Within r2SCAN meta-GGA, rhombohedral Ir2Ni15Sc2 (space group R-3m, rhombohedral) is found to have a states at the Fermi level of 0.98 per eV per atom.